crystal, space group, functional, remark, result
LaO₄SrV, Cmcm, PBEsol+DMFT, -, Sommerfeld coefficient γ 53.172 mJ/(mol K²)
SbSe₃V, Pnma, r²SCAN+rVV10, -, phonon entropy at 50 K 24.5 J/(mol K); phonon entropy at 100 K 68.0 J/(mol K); phonon entropy at 200 K 136.5 J/(mol K); phonon entropy at 298 K 182.5 J/(mol K); phonon entropy at 600 K 267.0 J/(mol K); phonon entropy at 1000 K 330.5 J/(mol K)
HfN₃Y₂, P3̄m1, "r²SCAN, harmonic", -, "r2SCAN vibrational entropy at 298 K 124.2 J/(mol K); highest Γ-point phonon frequency without LO-TO splitting (r2SCAN) 522 cm^-1; largest-magnitude imaginary frequency in the r2SCAN phonon spectrum (shown as negative, 0 if none) 0 cm^-1; r2SCAN frequency of the lowest optical mode at Γ (negative values denote imaginary frequencies) 106 cm^-1; phonon DOS centroid (r2SCAN) 313 cm^-1; zero-point energy (r2SCAN) 58.1 meV atom⁻¹"
Mo₂VW₂, C2/m, DFT (r2SCAN), -, energy above the ground-state hull 19 meV atom⁻¹; cohesive energy 6.45 eV per atom; electronic density of states at the Fermi level N(EF) 0.43 per eV per atom; bare electronic specific heat coefficient γ 5.10 mJ/(mol K²); volumetric mass density 13.28 g/cc; ΔHf (incl. SOC) -0.067 eV per atom
MoSe₈V₂W, Cm, PBEsol+DMFT, -, Sommerfeld coefficient γ 18.22 mJ/(mol K²)
GaMnTa, I4mm, PBEsol+DMFT, -, Sommerfeld coefficient γ 21.444 mJ/(mol K²)
Ba₂O₆RuSn, Fm3̄m, DFT (r2SCAN), -, energy above the ground-state hull 61 meV atom⁻¹; cohesive energy 5.26 eV per atom; electronic density of states at the Fermi level N(EF) 0.07 per eV per atom; bare electronic specific heat coefficient γ 1.6 mJ/(mol K²); volumetric mass density 7.21 g/cc; ΔHf (incl. SOC) -2.192 eV per atom
Al₂NbPt, P4/mmm, PBEsol+DMFT, -, Sommerfeld coefficient γ 5.048 mJ/(mol K²)
Ni₂Pd₃Ti₃, Immm, DFT (r2SCAN), -, energy above the ground-state hull 61 meV atom⁻¹; cohesive energy 4.95 eV per atom; electronic density of states at the Fermi level N(EF) 0.71 per eV per atom; bare electronic specific heat coefficient γ 13.44 mJ/(mol K²); volumetric mass density 8.56 g/cc
CHf₂N₃Nb₂, Pmmm, PBEsol+DMFT, -, Sommerfeld coefficient γ 7.840 mJ/(mol K²)
VMo, Fd-3m, DFT (r2SCAN), -, lowest Γ-point phonon frequency excluding acoustic modes (imaginary reported as negative) 235.1 cm^-1; coefficient of linear expansion at 300 K averaged over the three principal axes 6.151 ×10⁻⁶ K⁻¹; average Grüneisen parameter at 300 K 1.617; Cp (300 K) 46.94 J/(mol K); entropy at 298.15 K 52.84 J/(mol K)
Bi₃Ni, Pnma, r²SCAN+rVV10, -, constant-volume heat capacity at 50 K 62.8 J/(mol K); constant-volume heat capacity at 100 K 85.2 J/(mol K); constant-volume heat capacity at 200 K 95.6 J/(mol K); constant-volume heat capacity at 298 K 97.6 J/(mol K); constant-volume heat capacity at 600 K 99.2 J/(mol K); constant-volume heat capacity at 1000 K 99.6 J/(mol K)
non-crystalline B₀.₅₃Si₀.₄₇O₁.₀₂N₀.₄₈, -, r²SCAN+rVV10, a learned potential made the glass; the cells have voids, vibrational entropy at 300 K 1.44 k_B per atom; zero point energy EZP 121 meV atom⁻¹
HfMn₃Nb₂, P4/mmm, DFT (r2SCAN), -, energy above the ground-state hull 123 meV atom⁻¹; cohesive energy 4.81 eV per atom; electronic density of states at the Fermi level N(EF) 0.63 per eV per atom; bare electronic specific heat coefficient γ 8.88 mJ/(mol K²); volumetric mass density 10.04 g/cc; ΔHf (incl. SOC) 0.007 eV per atom
Ho(CH₃ON)₂(HCO₂)₃, C2, DFT (r2SCAN), -, phonon entropy at 50 K 35 J/(mol K); phonon entropy at 100 K 120 J/(mol K); phonon entropy at 200 K 265 J/(mol K); phonon entropy at 298 K 375 J/(mol K); phonon entropy at 600 K 625 J/(mol K); phonon entropy at 1000 K 860 J/(mol K)
OZr₃, P6₃22, DFT (r2SCAN), -, energy above the ground-state hull 7 meV atom⁻¹; cohesive energy 6.49 eV per atom; electronic density of states at the Fermi level N(EF) 0.69 per eV per atom; bare electronic specific heat coefficient γ 6.48 mJ/(mol K²); volumetric mass density 6.70 g/cc
BaMn₂O₈, Fddd, DFT (r2SCAN), -, constant-volume heat capacity at 50 K 40 J/(mol K); constant-volume heat capacity at 100 K 85 J/(mol K); constant-volume heat capacity at 200 K 158 J/(mol K); constant-volume heat capacity at 298 K 201 J/(mol K); constant-volume heat capacity at 600 K 249 J/(mol K); constant-volume heat capacity at 1000 K 264 J/(mol K)
Au₈CaSn₂, Immm, DFT (r2SCAN), -, energy above the ground-state hull 59 meV atom⁻¹; cohesive energy 3.51 eV per atom; electronic density of states at the Fermi level N(EF) 0.30 per eV per atom; bare electronic specific heat coefficient γ 7.8 mJ/(mol K²); volumetric mass density 13.34 g/cc; ΔHf (incl. SOC) -0.235 eV per atom
CsLi₃S₄Ti, R3m, "a learned potential, harmonic, at constant volume, on a structure that the potential relaxed and DFT didn't", -, "lattice specific heat Cv at 298 K (harmonic phonons, ML potential) 199.8 J/(mol K)"
Pt₂Rh₄Ta, P1, DFT (r2SCAN), -, energy above the ground-state hull 34 meV atom⁻¹; cohesive energy 6.28 eV per atom; electronic density of states at the Fermi level N(EF) 0.86 per eV per atom; bare electronic specific heat coefficient γ 14.21 mJ/(mol K²); volumetric mass density 15.94 g/cc; ΔHf (incl. SOC) -0.407 eV per atom
AgLaSi₂, Cmcm, DFT (r2SCAN), -, energy above the ground-state hull 0.0 meV atom⁻¹; cohesive energy 4.62 eV per atom; electronic density of states at the Fermi level N(EF) 0.26 per eV per atom; bare electronic specific heat coefficient γ 2.48 mJ/(mol K²); volumetric mass density 6.14 g/cc
C₃F₂K₂O₉Pb₃, P6₃/mmc, r²SCAN+rVV10, -, constant-volume heat capacity at 50 K 129 J/(mol K); constant-volume heat capacity at 100 K 232 J/(mol K); constant-volume heat capacity at 200 K 304 J/(mol K); constant-volume heat capacity at 298 K 344 J/(mol K); constant-volume heat capacity at 600 K 412 J/(mol K); constant-volume heat capacity at 1000 K 446 J/(mol K)
Ca2BiF2, I4/mmm, DFT (r2SCAN), -, energy above the ground-state hull 0.0 meV atom⁻¹; cohesive energy 4.58 eV per atom; electronic density of states at the Fermi level N(EF) 0.12 per eV per atom; bare electronic specific heat coefficient γ 1.40 mJ/(mol K²); volumetric mass density 5.36 g/cc; ΔHf (incl. SOC) -2.939 eV per atom
HfN₂TiZr, R3m, PBEsol+DMFT, -, Sommerfeld coefficient γ 4.600 mJ/(mol K²)
NiPt₃Si₄Ta₄, P4̄3m, PBEsol+DMFT, -, Sommerfeld coefficient γ 23.03 mJ/(mol K²)
LaYSiS5, P21/c, "PET-MAD, harmonic, on a structure that the potential relaxed and DFT didn't", -, "upper-to-lower edge frequency ratio of the lowest phonon band gap (machine-learning potential, 1 if no gap) 1.04; vibrational zero-point energy calculated with a machine learning force field 41.7 meV atom⁻¹; MLIP vibrational entropy S_vib at 298 K 232.8 J/(mol K)"
non-crystalline Si₀.₈₉Zr₀.₁₁O₀.₃₅N₁.₁, -, r²SCAN+rVV10, a learned potential made the glass, vibrational entropy at 300 K 1.37 k_B per atom; zero point energy EZP 106 meV atom⁻¹
Au₂La₃Ni₇, R3̄m, DFT (r2SCAN), -, energy above the ground-state hull 111 meV atom⁻¹; cohesive energy 4.59 eV per atom; electronic density of states at the Fermi level N(EF) 0.59 per eV per atom; bare electronic specific heat coefficient γ 16.8 mJ/(mol K²); volumetric mass density 10.24 g/cc; ΔHf (incl. SOC) -0.335 eV per atom
VCo4Ga3, Cmcm, PBEsol+DMFT, -, Sommerfeld coefficient γ 39.816 mJ/(mol K²)
Al₃Ca₂Ru, P6₃/mmc, DFT (r2SCAN), -, energy above the ground-state hull 48 meV atom⁻¹; cohesive energy 3.98 eV per atom; electronic density of states at the Fermi level N(EF) 0.62 per eV per atom; bare electronic specific heat coefficient γ 8.82 mJ/(mol K²); volumetric mass density 3.66 g/cc
Ir₃Nb, R3̄m, DFT (r2SCAN), -, coefficient of linear expansion at 300 K averaged over the three principal axes 6.247 ×10⁻⁶ K⁻¹; average Grüneisen parameter at 300 K 2.387; Cp (300 K) 97.24 J/(mol K); entropy at 298.15 K 134.24 J/(mol K)
AuIn₄La, Cmcm, DFT (r2SCAN), -, energy above the ground-state hull 18 meV atom⁻¹; cohesive energy 3.34 eV per atom; electronic density of states at the Fermi level N(EF) 0.38 per eV per atom; bare electronic specific heat coefficient γ 5.34 mJ/(mol K²); volumetric mass density 8.77 g/cc; ΔHf (incl. SOC) -0.530 eV per atom